Simulation summary

YCuSnTeSe2 (Cmcm)
functional: r²SCAN+rVV10 shifted to the HSE06 gap
computed onset energy in excess of the band gap Eg: 1.02 eV
direct absorption onset at α = 10 μm⁻¹: 2.15 eV
589 nm absorption coefficient due to k-conserving transitions: 7.2 per μm
ideal solar conversion efficiency of a 0.5 micron thick PV cell without phonon-assisted absorption: 11.5 %

ordered Cs0.8K0.2Br (I4/mmm)
functional: r²SCAN+rVV10
formation enthalpy: -2.0 eV/atom

RaMg2H6 (P4/mmm)
functional: r2SCAN
formation enthalpy: -0.3 eV/atom

LaAu3Al3 (Pmmn)
functional: r2SCAN
density of states at the Fermi energy: 0.44 per eV per atom

orthorhombic Na2S5(110)/hexagonal LaSeF(10-12) junction
functional: r²SCAN+rVV10
work of separation: 0.53 J/m2
minimum atom–atom distance between film and substrate: 2.21 Å
potential step due to the interface dipole: -0.41 eV

Ni3Si2 (Fdd2)
functional: r2SCAN
interband part of Im ε(ω) at a photon energy of 3 eV: 12
interband part of Im ε(ω) at a photon energy of 5 eV: 10

TlCu2MoCl8 (P-1)
functional: r²SCAN+U+rVV10
ΔE_hull: 86 meV atom⁻¹
crystal density: 3.97 g/cm^3
formation energy with SOC: -0.902 eV/atom

La2AsTe (R-3m)
functional: r²SCAN+rVV10
formation enthalpy: -1.9 eV/atom

C15H13MnNO5 (P-1)
functional: r²SCAN+rVV10
nearest-neighbour H–C distance: 1.08 Å
nearest-neighbour C–O distance: 1.26 Å
nearest-neighbour N–O distance: 1.32 Å
shortest C–C bond length: 1.38 Å
nearest-neighbour Mn–O distance: 2.09 Å

InTe (R-3m), I at the Te position, defect formation energy minimized over growth conditions
functional: r²SCAN+rVV10 with HSE06 band edges
remark: further charges may be stable
E_f(q = +1, EF = E_VBM): 0.39 eV
E_f(q = 0, EF = E_VBM): 1.31 eV
E_f(q = -1, EF = E_VBM): 2.04 eV

CaZn3O4 (Cm), Ca vacancy
functional: HSE06
remark: further charges may be stable
(-2/-1) charge transition level above the VBM: 1.87 eV
(-2/-1) charge transition level below the CBM: 1.15 eV

TlVO(SO4)2 (P2_12_12_1)
functional: r2SCAN
Tl 6s electron count per atom (filled states): 1.9
mean energy of the filled thallium 6s states measured from the valence band edge: -1.47 eV
Tl 6p electron count per atom (filled states): 0.4
mean energy of the filled thallium 6p states measured from the valence band edge: -3.80 eV
V 3d electron count per atom (filled states): 2.9
mean energy of the filled vanadium 3d states measured from the valence band edge: -3.79 eV